DFT results

[r2SCAN meta-GGA] Al2 La1 Ni1 Pt1 (P4/nmm): energy above the convex hull = 59 meV/atom, cohesive energy E_c = 5.18 eV atom⁻¹, Fermi-level density of states = 0.71 per eV per atom, Sommerfeld constant without mass enhancement = 8.40 mJ/(mol K²), ρ = 7.97 g/cm^3, formation energy per atom including spin-orbit coupling = -0.886 eV atom⁻¹
[r2SCAN meta-GGA] Ir1 Sc1 Zn1 (P-62m): energy above the convex hull = 96 meV/atom, cohesive energy E_c = 4.93 eV atom⁻¹, Fermi-level density of states = 0.60 per eV per atom, Sommerfeld constant without mass enhancement = 4.23 mJ/(mol K²), ρ = 10.25 g/cm^3, formation energy per atom including spin-orbit coupling = -0.708 eV atom⁻¹
[r2SCAN meta-GGA] Ba2 Hg3 Sn1 (Cm): energy above the convex hull = 0.0 meV/atom, cohesive energy E_c = 2.10 eV atom⁻¹, Fermi-level density of states = 0.45 per eV per atom, Sommerfeld constant without mass enhancement = 6.30 mJ/(mol K²), ρ = 8.63 g/cm^3, formation energy per atom including spin-orbit coupling = -0.684 eV atom⁻¹
[r2SCAN meta-GGA] Al11 Sc9 Zr4 (Cmmm): energy above the convex hull = 84 meV/atom, cohesive energy E_c = 4.50 eV atom⁻¹, Fermi-level density of states = 0.58 per eV per atom, Sommerfeld constant without mass enhancement = 32.9 mJ/(mol K²), ρ = 3.74 g/cm^3